Computed values

## La₃SeS₂ (P-3m1)
r2SCAN results
ρ × λ parallel to the c axis: 14.34 10⁻¹⁶ Ω m²

## AuRh₃La₂ (R-3m)
r2SCAN results
ρ × λ parallel to the c axis: 15.32 10⁻¹⁶ Ω m²

## InRu₃Ta₂ (P4/mmm)
PBEsol results
ρ × λ parallel to the c axis: 193.7 10⁻¹⁶ Ω m²

## CuAl4 (R-3m)
PBEsol results
ρ × λ parallel to the c axis: 8.150 10⁻¹⁶ Ω m²

## Cu₃In (P-6m2)
r2SCAN results
ρ × λ parallel to the c axis: 9.008 10⁻¹⁶ Ω m²

## Zn₂AgAu₂Ca (P-3m1)
r2SCAN results
ρ × λ parallel to the c axis: 20.03 10⁻¹⁶ Ω m²

## BaPtSi3 (I4mm)
r2SCAN results
ρ × λ parallel to the c axis: 22.88 10⁻¹⁶ Ω m²